Simulation summary

1. YNiGa (Pnma): r²SCAN ρ_calc 6.75 g/cm^3, decomposition energy (negative if stable) -32 meV/atom, cohesive energy E_c 4.53 eV/atom, density of states at the Fermi level 0.60 per eV per atom